PBEsol predicts that Fe4RhCo3 in P4/mmm has a net moment of 17.46 μB per formula unit.
r2SCAN+D4 predicts that Sb<sub>4</sub>Po<sub>4</sub>SeS in P2/m, monoclinic has a net moment of 0.00 μB per formula unit.
WC gives CoCu2Al in P4mm a net moment of 0.21 μB per formula unit.
HSE06 predicts that Zn<sub>3</sub>In<sub>2</sub>Te<sub>6</sub> in R3, rhombohedral has a net moment of 0.00 μB per formula unit.